Computed values

Ti2WPt [Fm-3m] by r²SCAN => E_f -0.56 eV/atom
Hf2SiN [Immm] by GGA-PBEsol => E_f -0.60 eV/atom
Tl3MoO3F3 [R3] by r²SCAN => E_f -2.00 eV/atom
BaCo2(AsO4)2 [P-1] by r²SCAN+U => E_f -1.79 eV/atom
CuIn3 [Pm-3m] by LDA => E_f 0.19 eV/atom
AlB2 [P6/mmm] by HSE (remark: doubtful: it includes the strain energy of another functional's geometry) => E_f -0.05 eV/atom [lab value: formation enthalpy = -66.94 kJ/mol (298 K)]
sodium erbium bismuth sulfide Na4Er3BiS8 [R-3m] by r²SCAN => E_f -1.83 eV/atom
cesium barium mercury fluoride Cs2BaHgF6 [Fm-3m] by r²SCAN => E_f -2.88 eV/atom
monoclinic PbCrO4 by MS2 => E_f -1.62 eV/atom [lab value: formation enthalpy = -930.9 kJ/mol (298.15 K)]
KMgAuTe2 [Cmme] by r²SCAN+rVV10 => E_f -0.81 eV/atom
Ta-Ir-Al compound TaIrAl [P-62m] by LDA (remark: doubtful: it includes the strain energy of another functional's geometry) => E_f -0.66 eV/atom
magnesium cadmium zinc selenide Mg2CdZn3Se6 [P3m1] by MACE-MPA-0+D3(BJ) (machine-learned potential) => E_f -0.84 eV/atom
scandium indium gallium nitride Sc2In2GaN5 [R3m] by GGA-PBEsol => E_f -0.74 eV/atom
cesium thallium ruthenium fluoride Cs2TlRuF6 [Fm-3m] by r²SCAN => E_f -2.41 eV/atom
TaRuRhAl [F-43m] by r²SCAN => E_f -0.75 eV/atom
AlMoO(PO4)2 [P4/ncc] by r²SCAN+U => E_f -2.59 eV/atom